DFT results

Crystal	Method	Result
PdHg (101) (P4/mmm) grown on SrSnO3 (010) (Pnma)	r²SCAN+rVV10	shortest interatomic distance across the interface 2.31 Å; interfacial dipole 0.16 eV
Cu3Sn (100) (Pmmn) grown on CuGaTe2 (110) (I-42d)	r²SCAN+rVV10	shortest interatomic distance across the interface 2.44 Å; interfacial dipole 0.30 eV
RuAl (110) (Pm-3m) grown on CaTiO3 (100) (Pnma)	r²SCAN+rVV10	shortest interatomic distance across the interface 1.83 Å; interfacial dipole 0.717 eV
LaZn5 (0001) (P6/mmm) grown on HfO2 (111) (Fm-3m)	r²SCAN+rVV10	shortest interatomic distance across the interface 2.35 Å; interfacial dipole 0.33 eV
Ni (100) (Fm-3m) grown on K2HgO2 (001) (I4/mmm)	r²SCAN+rVV10	shortest interatomic distance across the interface 3.32 Å; interfacial dipole 1.96 eV
NiS (11-20) (R3m) grown on Y2Si2O7 (110) (C2/m)	r²SCAN+rVV10	shortest interatomic distance across the interface 2.03 Å; interfacial dipole 1.42 eV
Co (10-10) (P6_3/mmc) grown on MnTe (10-12) (P6_3/mmc)	r²SCAN+rVV10	shortest interatomic distance across the interface 2.45 Å; interfacial dipole 0.58 eV
CuAl (001) (C2/m) grown on AlInP2 (100) (P-4m2) [zincblende (110)]	r²SCAN+rVV10	shortest interatomic distance across the interface 2.27 Å; interfacial dipole -0.06 eV
Bi (0001) (R-3m) grown on InSe (0001) (R3m)	r²SCAN+rVV10	shortest interatomic distance across the interface 3.52 Å; interfacial dipole -0.181 eV
NiSi (001) (Pnma) grown on Zr3GeO8 (001) (I-42m)	r²SCAN+rVV10	shortest interatomic distance across the interface 1.64 Å; interfacial dipole 0.77 eV
P6/mmm TaB2(10-11) on R-3c Ga2O3(0001)	r²SCAN+rVV10	shortest interatomic distance across the interface 2.08 Å; interfacial dipole -0.25 eV
TmMg (110) (Pm-3m) grown on TiO2 (110) (P4_2/mnm)	r²SCAN+rVV10	shortest interatomic distance across the interface 2.11 Å; interfacial dipole -1.18 eV
ZrS (001) (P4/nmm) grown on SrZnF4 (001) (I4_1/a)	r²SCAN+rVV10	shortest interatomic distance across the interface 2.30 Å; interfacial dipole 0.287 eV
TaC (100) (Fm-3m) grown on FeP2 (010) (Pnnm)	r²SCAN+rVV10	shortest interatomic distance across the interface 1.82 Å; interfacial dipole -1.46 eV
MoO2 (100) (P2_1/c) grown on LiCoO2 (0001) (R-3m), coincidence cell 2	r²SCAN+rVV10	shortest interatomic distance across the interface 1.88 Å; interfacial dipole 2.01 eV
NiSi2 (111) (Fm-3m) grown on MoSe2 (0001) (P6_3/mmc)	r²SCAN+rVV10	shortest interatomic distance across the interface 3.15 Å; interfacial dipole 0.12 eV
Fm-3m Cu(100) on Fm-3m BaS(100)	r²SCAN+rVV10	shortest interatomic distance across the interface 2.44 Å; interfacial dipole 2.25 eV
MgAl2O4 (100) (Fd-3m) grown on ZnAl2Se4 (100) (I-4)	r²SCAN+rVV10	shortest interatomic distance across the interface 1.77 Å
Nb3Te4 (10-10) (P6_3/m) grown on ScAlO3 (001) (Pnma)	r²SCAN+rVV10	shortest interatomic distance across the interface 2.14 Å; interfacial dipole 0.503 eV
CoSi (110) (P2_13) grown on Cu2SnS3 (010) (Cc)	r²SCAN+rVV10	shortest interatomic distance across the interface 2.16 Å; interfacial dipole 0.16 eV
P63/mcm Y5Ge3(0001) on P63/mmc InSe(0001)	r²SCAN+rVV10	shortest interatomic distance across the interface 2.81 Å; interfacial dipole -2.85 eV
Fm-3m NbN(100) on R-3m Bi2Te2S(0001)	r²SCAN+rVV10	shortest interatomic distance across the interface 3.09 Å
Pt2Ge (10-10) (P-62m) grown on ZrO2 (110) (Fm-3m)	r²SCAN+rVV10	shortest interatomic distance across the interface 2.13 Å; interfacial dipole 1.08 eV
TaAs (001) (I4_1md) grown on CoPt (001) (P4/mmm)	r²SCAN+rVV10	shortest interatomic distance across the interface 2.53 Å; contact potential -0.695 eV